At the PET-OMat-S (machine-learned potential) level, TlBS3 (P21/c) shows a cell volume (20 atoms) of 463.6 Å³.
According to GGA-PBE, monoclinic HfW2Si6 (C2/m) has a cell volume (Z = 2) of 262.0 Å³.
At the r2SCAN+rVV10 level, monoclinic FeCs2SbSe4 (C2/m) shows a cell volume of 1197 Å³ and a number of formula units Z of 4.
At the PBE+D3(BJ) level, tetragonal SbOBr (P4/nmm) shows a cell volume (Z = 2) of 119.1 Å³.
According to HSEsol, orthorhombic B2O3 (Pbcn) has a cell volume (Z = 4) of 147.2 Å³ and a volume per atom of 7.360 Å³.
At the rev-vdW-DF2 level, orthorhombic Y4O3I4 (Pmm2) shows a cell volume of 278.0 Å³ and a number of atoms in the cell of 11.
At the PET-OMAD-S (machine-learned potential) level, hexagonal Ir3VCa2 (P63/mmc) shows a cell volume (12 atoms) of 206.1 Å³ and a volume per atom of 17.18 Å³.
At the DFT-LDA level, orthorhombic CuMg2 (Pnma) shows a cell volume (12 atoms) of 219.7 Å³ and a volume per atom of 18.31 Å³.
According to r²SCAN, monoclinic Sn2AgNi3Sb (Cm) has a cell volume of 241.5 Å³, a number of atoms in the cell of 14 and a volume per atom of 17.25 Å³.
According to WC, rhombohedral InYTe2 (R-3m) has a cell volume (hexagonal axes, 12 atoms) of 382.3 Å³.
According to r2SCAN+rVV10, hexagonal Bi2NaRbCs4 (P-6m2) has a cell volume of 403.7 Å³ and a number of formula units Z of 1.
According to r2SCAN+rVV10, orthorhombic Bi4La5Te (Immm) has a cell volume (Z = 2) of 716.4 Å³.
According to DFT-LDA, tetragonal ordered CdGe0.5Si0.5As2 (I-4) has a cell volume (16 atoms) of 380.2 Å³.
According to LAK, orthorhombic SnSe2 (Pbcn) has a cell volume of 331.7 Å³ and a number of formula units Z of 4.
At the r²SCAN level, rhombohedral RbCN (R3m) shows a cell volume (hexagonal axes, 9 atoms) of 195.7 Å³.
According to PET-MAD-S 1.6 (machine-learned potential), orthorhombic InTi5 (Cmmm) has a cell volume of 214.4 Å³ and a number of atoms in the cell of 12.